First-principles data

With r²SCAN, we obtain for Cs2Pb(TeO3)2 (R-3m) an occupation n_5p per Cs atom of 6.0, a band center ε_5p − E<sub>VBM</sub> of occupied Cs states of -7.21 eV, an occupation n_6s per Pb atom of 1.9, a band center ε_6s − E<sub>VBM</sub> of occupied Pb states of -5.64 eV, an occupation n_6p per Pb atom of 0.9 and a band center ε_6p − E<sub>VBM</sub> of occupied Pb states of -3.33 eV.
With r²SCAN, we obtain for monoclinic Sc<sub>2</sub>Ta<sub>4</sub>Sn<sub>3</sub>C<sub>3</sub> (C2/c, monoclinic) an occupation n_3d per Sc atom of 2.0, an occupied Sc 3d band centre relative to E<sub>F</sub> of -2.88 eV, an occupation n_5d per Ta atom of 3.9, an occupied Ta 5d band centre relative to E<sub>F</sub> of -3.46 eV, an occupation n_5s per Sn atom of 1.4 and an occupied Sn 5s band centre relative to E<sub>F</sub> of -8.05 eV.
Calculations on triclinic CuMn<sub>2</sub>(PO<sub>4</sub>)<sub>3</sub> (P-1, triclinic) with r2SCAN+U yield an occupation n_3d per Cu atom of 9.2, a band center ε_3d − E<sub>VBM</sub> of occupied Cu states of -4.06 eV, an occupation n_3d per Mn atom of 4.8, a band center ε_3d − E<sub>VBM</sub> of occupied Mn states of -4.08 eV, an occupation n_3p per P atom of 1.0 and a band center ε_3p − E<sub>VBM</sub> of occupied P states of -5.67 eV.
Calculations on rhombohedral Tb<sub>2</sub>AuAl<sub>6</sub>Si<sub>4</sub> (R-3m, rhombohedral) with r²SCAN yield an occupation n_3p per Si atom of 3.2 and an occupied Si 3p band centre relative to E<sub>F</sub> of -3.46 eV.
Calculations on RbInH4 (I41/a) with r²SCAN yield an occupation n_1s per H atom of 1.2 and a band center ε_1s − E<sub>VBM</sub> of occupied H states of -1.44 eV.
Calculations on monoclinic SnH<sub>2</sub>F<sub>2</sub> (P2<sub>1</sub>, monoclinic) with r2SCAN+rVV10 yield an occupation n_5s per Sn atom of 1.7, a band center ε_5s − E<sub>VBM</sub> of occupied Sn states of -3.14 eV, an occupation n_5p per Sn atom of 0.9, a band center ε_5p − E<sub>VBM</sub> of occupied Sn states of -3.10 eV, an occupation n_1s per H atom of 1.0 and a band center ε_1s − E<sub>VBM</sub> of occupied H states of -4.81 eV.
Calculations on PbZr3O7 (P21/m) with r²SCAN yield an occupation n_6s per Pb atom of 1.8, a band center ε_6s − E<sub>VBM</sub> of occupied Pb states of -5.46 eV, an occupation n_6p per Pb atom of 0.9, a band center ε_6p − E<sub>VBM</sub> of occupied Pb states of -2.67 eV, an occupation n_4d per Zr atom of 1.8 and a band center ε_4d − E<sub>VBM</sub> of occupied Zr states of -3.59 eV.
With r²SCAN, we obtain for trigonal LaAg<sub>8</sub>Sn<sub>3</sub> (P3m1, trigonal) an occupation n_5d per La atom of 2.3, an occupied La 5d band centre relative to E<sub>F</sub> of -2.82 eV, an occupation n_4f per La atom of 0.2, an occupied La 4f band centre relative to E<sub>F</sub> of -2.15 eV, an occupation n_4d per Ag atom of 9.8 and an occupied Ag 4d band centre relative to E<sub>F</sub> of -5.06 eV.
Calculations on rhombohedral Cs<sub>4</sub>ThNp<sub>3</sub>Se<sub>8</sub> (R-3m, rhombohedral) with r2SCAN+rVV10 yield an occupation n_5f per Np atom of 4.2, an occupied Np 5f band centre relative to E<sub>F</sub> of -1.57 eV, an occupation n_4p per Se atom of 4.7 and an occupied Se 4p band centre relative to E<sub>F</sub> of -3.86 eV.
With r²SCAN, we obtain for monoclinic LaNi<sub>3</sub>Cu<sub>9</sub> (C2/m, monoclinic) an occupation n_5d per La atom of 2.5, an occupied La 5d band centre relative to E<sub>F</sub> of -3.22 eV, an occupation n_4f per La atom of 0.2, an occupied La 4f band centre relative to E<sub>F</sub> of -2.26 eV, an occupation n_3d per Ni atom of 9.0 and an occupied Ni 3d band centre relative to E<sub>F</sub> of -1.67 eV.
Calculations on monoclinic PdBiAs<sub>2</sub> (C2/m, monoclinic) with r²SCAN yield an occupation n_4d per Pd atom of 9.2, an occupied Pd 4d band centre relative to E<sub>F</sub> of -3.34 eV, an occupation n_6s per Bi atom of 1.9, an occupied Bi 6s band centre relative to E<sub>F</sub> of -10.99 eV, an occupation n_6p per Bi atom of 2.9 and an occupied Bi 6p band centre relative to E<sub>F</sub> of -3.35 eV.
With r²SCAN, we obtain for hexagonal Hf<sub>6</sub>InSb<sub>2</sub> (P-62m, hexagonal) an occupation n_5d per Hf atom of 3.1, an occupied Hf 5d band centre relative to E<sub>F</sub> of -1.90 eV, an occupation n_5s per In atom of 1.1, an occupied In 5s band centre relative to E<sub>F</sub> of -6.70 eV, an occupation n_5p per In atom of 2.6 and an occupied In 5p band centre relative to E<sub>F</sub> of -2.63 eV.
Calculations on HfRh6Ge3P (P-6m2) with r²SCAN yield an occupation n_4p per Ge atom of 2.7, an occupied Ge 4p band centre relative to E<sub>F</sub> of -4.43 eV, an occupation n_3p per P atom of 3.4 and an occupied P 3p band centre relative to E<sub>F</sub> of -5.93 eV.
Calculations on cubic MnHfF<sub>6</sub> (Fm-3m, cubic) with r2SCAN+U yield an occupation n_3d per Mn atom of 5.1, a band center ε_3d − E<sub>VBM</sub> of occupied Mn states of -1.25 eV, an occupation n_5d per Hf atom of 1.4, a band center ε_5d − E<sub>VBM</sub> of occupied Hf states of -5.04 eV, an occupation n_2p per F atom of 5.6 and a band center ε_2p − E<sub>VBM</sub> of occupied F states of -4.12 eV.
Calculations on tetragonal Ta<sub>2</sub>Ir<sub>2</sub>In (P4/mbm, tetragonal) with r²SCAN yield an occupation n_5p per In atom of 2.4 and an occupied In 5p band centre relative to E<sub>F</sub> of -3.82 eV.
With r²SCAN, we obtain for monoclinic LaRhC<sub>2</sub> (Cc, monoclinic) an occupation n_2p per C atom of 3.1 and an occupied C 2p band centre relative to E<sub>F</sub> of -5.07 eV.